Computed values

Formula	Symmetry	Method	Result
YTaAg3Ga3	P-4m2	PET-OMAD-S (machine-learned potential)	cell volume (8 atoms) 142.2 Å³; volume per atom 17.78 Å³
CsPbBr2Cl	P4/mmm	r2SCAN	cell volume (Z = 1) 200.7 Å³; volume per atom 40.13 Å³
orthorhombic ZrTiS2	Pmma	SevenNet-l3i5 (machine-learned potential)	cell volume 131.9 Å³; number of formula units Z 2
cubic Ni8RhSe8	Fm-3m	r2SCAN	cell volume (Z = 4) 1157 Å³
monoclinic Zr2VCo2Cu	C2/m	PBEsol	cell volume (12 atoms) 170.0 Å³
tetragonal ordered TiSn0.5Si0.5O4	I-4m2	PBE+U	cell volume 273.1 Å³; number of atoms in the cell 24
trigonal Ba2SrTi3O9	P-3m1	PBE	cell volume (15 atoms) 192.5 Å³
rhombohedral ordered CdSe0.2Te0.8	R3m	PBEsol	cell volume (hexagonal axes) 989.4 Å³; number of atoms in the cell 30
TiSe2	I41/amd	SOGGA	cell volume (Z = 4) 249.5 Å³
tetragonal Sr2CdPBi	P4/mmm	r2SCAN	cell volume (5 atoms) 167.0 Å³; volume per atom 33.39 Å³
AlSbI6	C2/m	r²SCAN+rVV10	cell volume (Z = 4) 1350 Å³
rhombohedral Tl2ScInF6	R-3	r2SCAN	cell volume (hexagonal axes, Z = 3) 555.3 Å³; volume per atom 18.51 Å³
monoclinic Na2PdF4	P21/c	SevenNet-0 (machine-learned potential)	cell volume (14 atoms) 204.2 Å³
monoclinic Ag8Al3	C2/m	PBEsol	cell volume 355.5 Å³; number of atoms in the cell 22; volume per atom 16.16 Å³
TiNiGe	Pnma	r²SCAN+rVV10	cell volume (Z = 4) 163.1 Å³; volume per atom 13.59 Å³
rhombohedral TlAlNAs	R3m	r2SCAN	cell volume (hexagonal axes, Z = 6) 455.9 Å³; volume per atom 18.99 Å³
monoclinic NaLiCa2SbP	Pm	r2SCAN	cell volume 333.6 Å³; number of formula units Z 2
cubic K2OsNbO6	Fm-3m	HSE06	cell volume 486.4 Å³; number of formula units Z 4
tetragonal LuAg2	I4/mmm	r2SCAN	cell volume 120.3 Å³; number of formula units Z 2
hexagonal Ti2Nb2AlC3	P63/mmc	r2SCAN	cell volume (Z = 2) 201.3 Å³
trigonal GaSc2N3	P-3m1	PET-OMAD-S (machine-learned potential)	cell volume (Z = 1) 63.33 Å³
orthorhombic SiO2	Fdd2	r2SCAN	cell volume 627.8 Å³; number of atoms in the cell 48
β-CdP2	P43212	r²SCAN+D4	cell volume 553.7 Å³; number of atoms in the cell 24; volume per atom 23.07 Å³
trigonal Mo3MnAl2C2	P3m1	PBEsol	cell volume 99.77 Å³; number of atoms in the cell 8; volume per atom 12.47 Å³
cubic IrPb2	Fm-3m	rSCAN	cell volume (Z = 4) 290.3 Å³; volume per atom 24.19 Å³
trigonal AsPSe3	P3	r2SCAN	cell volume (Z = 4) 506.8 Å³; volume per atom 25.34 Å³
hexagonal RbHf8Nb3N12	P-6m2	r2SCAN	cell volume 287.8 Å³; number of atoms in the cell 24; volume per atom 11.99 Å³
monoclinic Ac2UPuN4	P2/m	r2SCAN	cell volume 139.5 Å³; number of formula units Z 1; volume per atom 17.44 Å³
orthorhombic Pb2GeSi5	Cmm2	LDA	cell volume 390.4 Å³; number of formula units Z 2; volume per atom 24.40 Å³
InAlPSb	P3m1	rev-vdW-DF2	cell volume 111.8 Å³; number of formula units Z 1
Hf2InC MAX phase	P63/mmc	LDA	cell volume (8 atoms) 134.2 Å³
rhombohedral Li3FeF6	R-3	r2SCAN	cell volume (hexagonal axes) 621.6 Å³; number of formula units Z 6